DFT results

Compound & Space group & Case & Functional & Result \\
\hline
TiSn7O16 & Immm & at 600 K & DFT-r2SCAN & κL,a 11 W m⁻¹ K⁻¹; b-axis lattice thermal conductivity 9.8 W m⁻¹ K⁻¹; lattice thermal conductivity along the c axis 12 W m⁻¹ K⁻¹ \\
BP & P63/mmc & 2 GPa & r²SCAN+rVV10 & electronic DOS in a window of about ±0.2 eV centered on the Fermi energy 0.248 states/eV per atom; mean Fermi velocity ⟨vF⟩ 11.21 10⁵ m/s \\
ZrSCl3 & P2/c & - & r²SCAN+rVV10 & convex hull distance ΔE_hull 63 meV per atom; cohesive energy 4.45 eV per atom; mass density 2.91 g/cm3 \\
KSrSb & P4/nmm & - & DFT-HSE06 & heat of formation -0.86 eV per atom \\
MgBe2S3 & Cc & hole transport & HSE06 + spin-orbit coupling & Seebeck coefficient S at room temperature and doping concentration 1e+18 cm⁻³ 552 μV K⁻¹; Seebeck coefficient S at room temperature and doping concentration 1e+19 cm⁻³ 358 μV K⁻¹; Seebeck coefficient S at room temperature and doping concentration 1e+20 cm⁻³ 190 μV K⁻¹; Seebeck coefficient S at room temperature and doping concentration 1e+21 cm⁻³ 82 μV K⁻¹ \\
YSF(0001) [P63/mmc]/Ca3AsN(110) [Pnma] interface & - & - & r²SCAN+rVV10 with HSE06 band edges & VBO (film − the substrate) -3.16 eV; CBO (film − the substrate) -1.26 eV \\
Nb12ZnAl3 & Pmmm & - & DFT-r2SCAN & reflectance dip wavelength 480 nm; reflectance at the dip minimum 53 % \\
Pb2B2O5 & P1 & N-on-O substitution, 1a site at (0.3, 0.27, 0.84) & r²SCAN with HSE06 band edges & zero-phonon energy for electron capture at a centre of charge 0 2.08 eV; relaxation energy for electron capture in charge state 0 1.16 eV; ⟨ħω⟩ (e⁻ capture, initial q = 0) 72 meV; classical barrier for nonradiative electron capture in the 0 charge state 0.18 eV; PL band maximum ħω_max for radiative capture of a CBM electron in charge state 0 0.92 eV; 300 K emission peak width (FWHM) for capture of a CBM electron by the 0 charge state 0.72 eV \\
RuNb2O5 & Imm2 & - & DFT-r2SCAN & heat of formation -2.15 eV per atom \\
IrNiCuAl & Pmmm & - & DFT-HSE06 & calculated band gap 0.00 eV \\
Dy2ZrS5 & Pnma & - & DFT-r2SCAN & minimum Zr–S interatomic distance 2.52 Å; minimum Dy–S interatomic distance 2.80 Å \\
LaTiOSe2 & C2/m & - & DFT-r2SCAN & bulk modulus B 93 GPa \\
LaGdO2I2 & P4mm & - & r²SCAN+rVV10 & conduction-band density-of-states effective mass 17 m_e; effective density of states in the conduction band at room temperature 1.8e+21 cm⁻³; ΔE to next CB (same spin) 0.02 eV; effective hole mass 0.91 m_e; DOS effective mass m*_DOS (holes) 4.6 m_e; VB effective density of states at room temperature 2.5e+20 cm⁻³ \\
TiTe & I41md & lattice parameters set to HfTe values & DFT-PBEsol & frequency of the lowest Γ-point optical mode (negative values denote imaginary frequencies) 97.34 cm⁻¹ \\
Y2FeIrAl4 & Amm2 & - & DFT-r2SCAN & average Bader charge of Y 1.63 e; average Bader charge of Fe -2.50 e; average Bader charge of Ir -4.24 e; average Bader charge of Al 0.87 e \\
PdSnSe4 & P2/m & - & r²SCAN+rVV10 & volume-normalized absorption cross section of a small nanosphere in water (400–700 nm) 17 μm²/μm³; volume-normalized absorption cross section of a small nanosphere in water (700–1350 nm) 3.1 μm²/μm³ \\